Computed values

According to r²SCAN, LaY3Al4 (space group P4/mmm, #123) has a permittivity at 633 nm (ε1) of -2.8 and a permittivity at 633 nm (ε2) of 32. According to r²SCAN, Ca2CdNpO6 (space group R3, #146) has a net magnetic moment of 0.00 μB per atom. According to r2SCAN with HSE06 band edges, Nb(Zr) in Zr3TiO8 (space group I-42m, #121) (Wyckoff 4d, x = 0, y = 0.5, z = 0.25) (remark: further charges may be stable) has a unpaired electrons (charge +1) of 0.00 and a unpaired electrons (charge 0) of 1. According to r²SCAN, a (02-21)-oriented surface of La7YO12 (space group P3m1, #156) has a surface energy of 0.79 J/m². According to r²SCAN, K5La4Si4O16F (space group I-4, #82) has a highest phonon frequency of 986 cm-1, a highest longitudinal phonon frequency at gamma of 982 cm-1, a mean phonon frequency of 363 cm-1, a Debye temperature of the mean phonon frequency of 697 K, a widest phonon gap of 285 cm-1 and a zero point energy of 67.6 meV/atom. At the r²SCAN level, LaAg8Se6 (space group R-3, #148) shows a volume of 24.2 Å³ per atom. According to r²SCAN, MoNiRu2 (space group P4/mmm, #123) has a states at the Fermi level of 0.56 per eV per atom. At the r²SCAN level, a (100)-oriented surface of Ta2Au (space group P42/mnm, #136) (top layer Au, then 2 Ta) shows an outer atoms move out from slab middle (Au) of 0.17 Å. According to r2SCAN+rVV10, Y5CuTe4 (space group I4/m, #87) has a calculated band gap of 0.00 eV. According to r²SCAN, Ca2LaCu6 (space group P6/mmm, #191) has a quadrupole coupling size (La) of 31.5 MHz, a highest NQR line (La) of 6.76 MHz, a field gradient Vzz (Cu) of 4.45 ×10²¹ V/m², a field gradient's asymmetry (Cu) of 0.33, a quadrupole coupling size (Cu) of 23.7 MHz and a highest NQR line (Cu) of 12.0 MHz. At the r²SCAN level, Sr2Pt4SnAs3 (space group P-4m2, #115) shows a mean Bader charge (Sr) of 1.44 e, a mean Bader charge (Pt) of -0.82 e, a mean Bader charge (Sn) of 0.62 e and a mean Bader charge (As) of -0.07 e. At the r2SCAN with HSE06 band edges level, BaPt2P3 (space group P21/c, #14) shows a p type limit above valence band of -0.29 eV and a n type limit below conduction band of -0.64 eV.